DFT results

We ran PBEsol on Cu2CdO3 (space group Pmmn, no. 59) and found that its density of states within about 0.4 eV of the Fermi level is 0.290 states/eV per atom.
When a tetragonal Sr2Nb5O9(001)/tetragonal MgF2(100) junction is calculated with r2SCAN+rVV10 (remark: this method failed a lab check: work of separation), the work of separation is 0.64 J/m².
We ran r2SCAN+rVV10 on K2Se3 (space group Cmc21) and found that its isochoric specific heat at 298 K is 0.383 J/(g K).
When P-3m1 SrZn2P2(0001) on R-3c Al2O3(0001) is calculated with r2SCAN+rVV10 with HSE06 band edges, the valence offset (film less substrate) is 2.80 eV and the conduction offset (film less substrate) is -3.95 eV.
When AcCoSn2 (space group Cmcm) is calculated with r²SCAN, the states at the Fermi level is 0.31 per eV per atom.
When RuAg2O4 (space group Pnma, no. 62) is calculated with HSE06, the sizes of the largest moments within atomic spheres (Ru) is 0.83 μB and the sizes of the largest moments within atomic spheres (O) is 0.21 μB.
We ran r2SCAN+rVV10 on stannite Cu2CdSiTe4 (space group I-42m) and found that its mean linear thermal expansion at 300 K is 8.6 ppm/K, its mean linear thermal expansion from 300 to 1000 K is 9.1 ppm/K, its fully quasi harmonic thermal expansion at 300 K is 9.1 ppm/K, its mean Gruneisen parameter at 300 K is 1.01, its thermal pressure at 300 K is 1.4 MPa/K and its zero point swelling is 0.39 % of volume.
We ran LDA on CoLuGe3 (space group I4mm, no. 107) and found that its volume is 16.4 Å³/atom.
We ran HSE06 on Li3CuCl4 (space group I-42m) and found that its mean electron effective mass is 0.46 m_e.
When B2 HfCo (space group Pm-3m) is calculated with r²SCAN, the shear modulus is 86 GPa and the Young's modulus is 216 GPa.
We ran r2SCAN+U on PuKRb2Cl6 (space group P21/c, no. 14) and found that its sizes of spin moments (with spin-orbit coupling, Pu) is 4.55 μB and its net spin moment (with spin-orbit coupling) is 4.85 μB per formula unit.
When CrSrF5 (space group C2/c, no. 15) is calculated with r2SCAN+U, the isochoric specific heat at 298 K is 0.626 J/(g K).
When FeSr2As2O6 (space group C2/m, no. 12) is calculated with r2SCAN+U, the mean spins with what they induce (Fe) is 4 μB.
When PdCo4Hf5 (space group P4/mmm, no. 123) is calculated with LDA, the computed band gap is 0.00 eV.
We ran r²SCAN on AgMgCa (space group P-62m, no. 189) and found that its interband ε2 (0.5 eV) is 88, its interband ε2 (0.75 eV) is 39, its interband ε2 (1 eV) is 30, its interband ε2 (1.25 eV) is 21, its interband ε2 (1.5 eV) is 11 and its interband ε2 (2 eV) is 5.2.
When Al3In4MgSr2 (space group P-4m2, no. 115) is calculated with r²SCAN, the electrons per atom (filled shells, In 5s) is 1.2, the band centre from the Fermi level (filled shells, In 5s) is -6.03 eV, the electrons per atom (filled shells, In 5p) is 2.6, the band centre from the Fermi level (filled shells, In 5p) is -2.72 eV, the electrons per atom (filled shells, Al 3p) is 2.4 and the band centre from the Fermi level (filled shells, Al 3p) is -3.05 eV.
We ran r2SCAN+rVV10 on C14H32N6 (space group P-1, no. 2) and found that its electron density of states mass is 1.7 m_e, its effective density of conduction states at 300 K is 5.8e+19 per cm³, its distance to the next conduction band is 0.34 eV, its hole mass is 3.5 m_e, its hole density of states mass is 5.8 m_e and its effective density of valence states at 300 K is 3.5e+20 per cm³.
We ran r²SCAN on NbRhP (space group Pnma) and found that its interband ε2 (3 eV) is 20 and its interband ε2 (5 eV) is 11.
When LaIrSn (space group P-62m) is calculated with r²SCAN, the states at Fermi level with spin-orbit coupling is 0.61 per eV per atom.
We ran HSE06 on Ni2BaGe (space group P63/mmc, no. 194) and found that its formation energy is -0.38 eV/atom.
We ran r²SCAN on Ga16Ir7Sc6 (space group Fm-3m, no. 225) (remark: metallic, and in good metals electrons carry most of the heat) and found that its bulk over shear modulus is 3.07, its longitudinal sound speed is 4.64 km/s, its transverse sound speed is 2.21 km/s, its mean sound speed is 2.49 km/s, its Debye temperature is 293 K and its minimum lattice thermal conductivity is 0.79 W/(m K).
When Sn2AuPdSr (space group P4/nmm, no. 129) is calculated with r²SCAN, the states at the Fermi level per eV per atom of its element (Sr 4d) is 0.47, the states at the Fermi level per eV per atom of its element (Pd 4d) is 0.23, the states at the Fermi level per eV per atom of its element (Au 5d) is 0.12, the states at the Fermi level per eV per atom of its element (Sn 5s) is 0.064 and the states at the Fermi level per eV per atom of its element (Sn 5p) is 0.55.
When CuPdRhMn (space group Pma2, no. 28) is calculated with r²SCAN, the net magnetic moment is 0.00 μB/atom.
We ran r²SCAN on LaZr2Si4 (space group Immm) and found that its field gradient Vzz (La) is -2.19 ×10²¹ V/m², its field gradient's asymmetry (La) is 0.89, its quadrupole coupling size (La) is 10.9 MHz, its highest NQR line (La) is 2.14 MHz, its field gradient Vzz (Zr) is -4.31 ×10²¹ V/m² and its field gradient's asymmetry (Zr) is 0.60.